{"compound": "TlMg2", "space_group": "P-62m, No. 189", "method": "Ziman's formula (on r2SCAN's electron-phonon coupling, with PBEsol's spin-orbit correction)", "temperature coefficient of the phonon-limited resistivity at room temperature (r2SCAN, with any spin-orbit correction) [% per K]": 0.347}